DFT results

ZnBe₂Te₃ in Cc, #9; r2SCAN (remark: signs depend on the cell's orientation); piezoelectric strain coefficient (d11): 1.6 pC/N; piezoelectric strain coefficient (d12): -1.6 pC/N; piezoelectric strain coefficient (d13): 0.0 pC/N; piezoelectric strain coefficient (d15): 2.2 pC/N; piezoelectric strain coefficient (d24): 2.0 pC/N; piezoelectric strain coefficient (d26): -3.0 pC/N
MgCdO₂ in I-42d, #122; r2SCAN (remark: signs depend on the cell's orientation); piezoelectric strain coefficient (d14): 14.6 pC/N; piezoelectric strain coefficient (d36): 17.2 pC/N
Li₂ZnSnS₄ in Pc, #7; r2SCAN (remark: signs depend on the cell's orientation); piezoelectric strain coefficient (d11): -5.3 pC/N; piezoelectric strain coefficient (d12): 2.0 pC/N; piezoelectric strain coefficient (d13): 4.0 pC/N; piezoelectric strain coefficient (d15): -0.9 pC/N; piezoelectric strain coefficient (d24): 0.9 pC/N; piezoelectric strain coefficient (d26): 9.0 pC/N
ZnAs2 in I4122; r2SCAN (remark: signs depend on the cell's orientation); piezoelectric strain coefficient (d14): -7.4 pC/N
SrCaSn₂O₆ in Pmn2₁, #31; r2SCAN (remark: signs depend on the cell's orientation); piezoelectric strain coefficient (d15): -3.1 pC/N; piezoelectric strain coefficient (d24): -0.6 pC/N; piezoelectric strain coefficient (d31): 1.0 pC/N; piezoelectric strain coefficient (d32): 0.2 pC/N; piezoelectric strain coefficient (d33): -1.6 pC/N
BaAu₂SnSeS₃ in P1, #1; r2SCAN+rVV10 and r2SCAN (remark: signs depend on the cell's orientation); piezoelectric strain coefficient (d11): 5.8 pC/N; piezoelectric strain coefficient (d12): 1.4 pC/N; piezoelectric strain coefficient (d13): -6.0 pC/N; piezoelectric strain coefficient (d14): 2.4 pC/N; piezoelectric strain coefficient (d15): 2.3 pC/N; piezoelectric strain coefficient (d16): 1.6 pC/N
pabstite (BaSnSi₃O₉); r2SCAN (remark: signs depend on the cell's orientation); piezoelectric strain coefficient (d22): 1.5 pC/N
SnS in Cmc2₁, #36; r2SCAN+rVV10 and r2SCAN (remark: signs depend on the cell's orientation); piezoelectric strain coefficient (d15): -25.0 pC/N; piezoelectric strain coefficient (d24): 40.8 pC/N; piezoelectric strain coefficient (d31): 37.4 pC/N; piezoelectric strain coefficient (d32): 11.0 pC/N; piezoelectric strain coefficient (d33): -88.2 pC/N